Computed values

| Formula | Symmetry | Method | Remark | Total magnetic moment [μB per formula unit] |
|---|---|---|---|---|
| Y5Pd14 | C2/m, No. 12 | r²SCAN | - | 0.00 |
| LiFe6P4 | P-6m2, No. 187 | LDA | doubtful: it relaxed to a cell whose proportions differ from the given one's by over 8% | 0.00 |
| CuAlO2 (cuprous aluminate) | I-42d, No. 122 | r²SCAN | - | 0.00 |
| V2TiReS8 | Pmm2, No. 25 | optB86b-vdW | another spin order may be lower | 1.13 |
| CsYScI6 | C2, No. 5 | r2SCAN+rVV10 | - | 0.00 |
| Cu3P2Se8 | P-3m1 | r2SCAN+rVV10 | - | 0.00 |
| TmFe2In | Fm-3m, No. 225 | r²SCAN | another spin order may be lower | 7.05 |
| PtCo4Ni3 | Pmm2, No. 25 | HSE | doubtful: the cells may be in different spin or electronic states, so their differences needn't come from the stated change; another spin order may be lower | 10.66 |
| Ca2RhSi | P2_1/c, No. 14 | r²SCAN | the magnetic order is undecided | 0.21 |
| CuInSe2 | P-4m2 | r²SCAN | - | 0.00 |
| Mo(PO4)N | Cmc2_1, No. 36 | r²SCAN | - | 0.00 |
| UAsTe | P4/nmm, No. 129 | AM05+SOC | - | 1.76 |
| Cs3P2I9 | P-3m1, No. 164 | r2SCAN+rVV10 | - | 0.00 |
| Mn3Ir9B4 | P-6m2 | r²SCAN | - | 0.00 |
| K2AgVSe4 | Fddd, No. 70 | r2SCAN+rVV10 | - | 0.00 |
| TaW31 | Fm-3m, No. 225 | r²SCAN | - | 0.00 |
| Ni3Cu4Zn | C2/m, No. 12 | r2SCAN+rVV10 | the magnetic order is undecided | 0.50 |
| RbTmS2 | R-3m, No. 166 | GGA-PBE | 4f moments left out | 0.00 |
| Ti2Cu | I4/mmm, No. 139 | r²SCAN | - | 0.00 |
| Mn2Co3Ge | Cmmm, No. 65 | vdW-DF2 | - | 9.08 |
| BaSr2SnN | P4/mmm, No. 123 | r2SCAN+rVV10 | - | 0.42 |
| NaRhGe | I-42m, No. 121 | r²SCAN | - | 0.00 |
| NaZnBi | P6_3/mmc, No. 194 | r²SCAN | - | 0.00 |
| Ca2Mn7P4 | Pmn21 | r²SCAN | - | 0.00 |
| PtMnTe4 | P2/m | rVV10 | not the ground state | 2.84 |
| K2MnF6 | Fm-3m | rVV10+U | other calculations of this phase find no net moment | 3.00 |
| AgMnO2 | C2/m | PBEsol+SOC | not the ground state | 3.98 |
| Ba4CaCdBi4 | I222, No. 23 | r2SCAN+rVV10 | - | 0.00 |
| Bi2HgS4 | Fd-3m, No. 227 | r²SCAN | - | 0.00 |
| CoRuP | Pnma, No. 62 | r²SCAN | - | 1.66 |
| CsLuF4 | P6_3/mmc, No. 194 | HSE | - | 0.00 |
| GdSn2TaV8O28 | P-1, No. 2 | r2SCANh | the magnetic order is undecided | 7.00 |